Computed values

CrSbO5 [C2/c]; r2SCAN+U; AFM ordering temperature (TN) 20 K; magnetic transition temperature (MFA) 80 K; asymptotic Curie temperature -85 K
amorphous Al2O3, Mo on Al's site, mean over sites; DFT-r2SCAN (remark: the same calculation in HSE06 failed its lab check; a learned potential made the glass); trap level Et − Ev (2+/3+) 0.30 eV; trap level Et − Ev (1+/2+) 1.66 eV; trap level Et − Ev (0/1+) 2.53 eV; trap level Et − Ev (1-/0) 4.09 eV
ZnFeSnO4 [P4122]; r2SCAN+U; C11 248 GPa; C12 109 GPa; C13 129 GPa; C33 218 GPa; C44 75.1 GPa; C66 46.3 GPa
CaAgZnF6 [P42nm]; DFT-r2SCAN (remark: has imaginary modes; without LO-TO splitting); highest phonon wavenumber at q = 0 (without LO–TO splitting) 492 cm^-1
ordered Rb0.375K0.5Li0.125I [R-3m]; r2SCAN+rVV10; Bader volume averaged over Rb sites 29.4 Å³; Bader volume averaged over K sites 23.3 Å³; Bader volume averaged over Li sites 5.4 Å³; Bader volume averaged over I sites 62.8 Å³
CrRhSnO6 [P4_2nm], (001) face, a half layer of SnO2 termination above CrO2; DFT-r2SCAN; work function φ 5.2 eV
MgY3O [Pm-3m]; TM; volume per atom 22 Å³ per atom
SrZn2Si2 [P2_1/m]; DFT-r2SCAN; position of the reflectivity dip 740 nm; reflectance R(λ_dip) 48 %
potassium arsenite (KAsO2) [Pbcm]; DFT-r2SCAN; Fröhlich polaron coupling constant for holes 7.88; mean LO phonon frequency ωLO 48 meV
Sn(SeO3)2 [P21/c], O vacancy, site 4e at 0.28 0.16 0.2; r2SCAN with HSE06 band edges; E_ZPL (electron capture, initial charge +1) 2.86 eV; dFC (electron capture, initial charge state +1) 1.25 eV; mean energy of the phonons coupled to electron capture by a center of charge +1 52 meV; classical ΔEb for nonradiative electron capture at charge +1 0.52 eV; emission peak energy for radiative electron capture in charge state +1 1.61 eV; emission bandwidth at room temperature for electron capture by a center of charge +1 0.68 eV
Sr3P6O6N8 [P-3]; DFT-r2SCAN; formation enthalpy -1.8 eV per atom
ordered W0.5Mo0.5Te2 [Cmm2]; r2SCAN with spin–orbit coupling (remark: The undoped crystal's own electrons and holes change the coefficient by 10 μV/K or more up to 10¹⁹ per cm³ at 900 K, and the second set's often at heavier doping and lower temperature too. Those values hang on the gap, and on giving electrons and holes the same relaxation time. r2SCAN usually makes a gap too narrow. HSE06 gives these bands a gap of 1.07 eV); Seebeck coefficient along a at zero doping and T = 600 K -5 μV K⁻¹; Seebeck coefficient along a at zero doping and T = 900 K -40 μV K⁻¹; b-axis Seebeck coefficient αb (undoped, T = 600 K) -718 μV K⁻¹; b-axis Seebeck coefficient αb (undoped, T = 900 K) -471 μV K⁻¹; Seebeck coefficient along c at zero doping and T = 600 K 38 μV K⁻¹; Seebeck coefficient along c at zero doping and T = 900 K -10 μV K⁻¹
SrVSeO6 [P-31c]; DFT-r2SCAN; rms displacement of Sr along c at 298 K 0.075 Å; rms vibrational amplitude of strontium in a direction perpendicular to c at 298 K 0.098 Å; rms displacement of V along c at 298 K 0.087 Å; rms vibrational amplitude of vanadium in a direction perpendicular to c at 298 K 0.071 Å; rms displacement of Se along c at 298 K 0.079 Å; rms vibrational amplitude of selenium in a direction perpendicular to c at 298 K 0.067 Å
Ca2GeP2 [P2_1/c]; DFT-r2SCAN; hole effective mass at 8° from the normal to the ab plane 0.88 mₑ; b-axis hole mass mh,b 2.2 mₑ; hole effective mass at 8 degrees from the crystallographic a direction 2.3 mₑ
RbBiO2 [C2/c]; DFT-HSE06; calculated minimum direct band gap 3.17 eV; calculated band-gap energy (incl. SOC) 3.11 eV; density 6.13 g/cc; energy relative to the most stable decomposition products -27 meV atom⁻¹
La2Pd2Cu [C2/m]; DFT-r2SCAN; interband ε2 at 0.5 eV 73; interband ε2 at 0.75 eV 45; interband ε2 at 1 eV 32; interband ε2 at 1.25 eV 27; interband ε2 at 1.5 eV 22; interband ε2 at 2 eV 13
Sc6Pd5Au [Cmmm]; DFT-r2SCAN; n(Sc 3d) per atom summed over filled states 1.8; DOS-weighted average of E − EF over occupied Sc 3d states -2.42 eV; n(Pd 4d) per atom summed over filled states 9.3; DOS-weighted average of E − EF over occupied Pd 4d states -3.65 eV; n(Au 5d) per atom summed over filled states 9.6; DOS-weighted average of E − EF over occupied Au 5d states -5.56 eV
C6O3N6 [P2_12_12_1]; r2SCAN+rVV10; volume per atom 14 Å³ per atom
In3GaPSb3 [R3m], at 0.5 GPa; DFT-HSE06; density of states N(E) averaged over approximately EF ± 0.2 eV 0.022 states/eV per atom
Ba2Zn3As2O2 [I4/mmm]; DFT-r2SCAN; band center of the strongest IR absorption 241 cm^-1; integrated molar absorption coefficient of the strongest IR band 2002 km/mol; ΣI_IR 4946 km/mol; frequency of the highest polar LO mode 409 cm^-1
Ag2PbIrBr8 [P2/m]; r2SCAN+rVV10; calculated band-gap energy (incl. SOC) 0.00 eV
rutile-type CaBr2 [P42/mnm]; r2SCAN+rVV10 shifted to the HSE06 gap; n⊥c (λ = 589 nm) 1.76; c-axis refractive index at 589 nm 1.79
In3Ga3AsN5 [Pm]; PET-MAD-S 1.6 (machine-learned potential) (remark: without LO-TO splitting); highest phonon wavenumber at q = 0 (without LO–TO splitting) 682 cm^-1
ScFeAs2 [P3m1]; DFT-r2SCAN; incompressibility 70 GPa
Sr3SeS2 [P-3m1]; r2SCAN+rVV10; average phonon frequency of the Sr atoms 121 cm^-1; average phonon frequency of the Se atoms 128 cm^-1; average phonon frequency of the S atoms 199 cm^-1
fergusonite yttrium niobate, Er atom occupying an Y lattice site (Er_Y), under the most favorable growth conditions for the defect; r2SCAN with HSE06 band edges; energy of formation for net charge 0 with the electron chemical potential at the VBM 0.10 eV
Y3IrAl3SnGe [P-6], 119Sn Mössbauer spectroscopy; DFT-r2SCAN; δ(Sn) relative to CaSnO3 or SnO2 1.75 mm/s; Mössbauer quadrupole splitting of tin 1.15 mm/s; EFG Vzz (Sn) -13.8 ×10²¹ V/m²; asymmetry parameter of the electric field gradient at Sn 0.00
Ca2ZnBiSb [Cmc2_1]; r2SCAN and r2SCAN+rVV10; electronic part of the relative permittivity (εel) 12.9; lattice contribution to the static dielectric constant 8.93; RI 3.59; refractive index anisotropy (Δn) 0.052; sub-gap reflectivity R 0.318; electronic polarizability volume 27.0 Å³ per formula unit
MgRhSn [P-62m]; DFT-r2SCAN; calculated band-gap energy (incl. SOC) 0.00 eV
V2AuGe [I4/mmm]; DFT-r2SCAN; formation enthalpy -0.2 eV per atom
C13H10N4 [Cc]; r2SCAN+rVV10 shifted to the HSE06 gap; RI at 589 nm (vibration direction 24° from a) 1.61; refractive index nb at 589 nm 1.94; n (λ = 589 nm, E at 24° to c) 6.45
ZrW2O7 [Pc]; r2SCAN+rVV10; formation enthalpy -2.7 eV per atom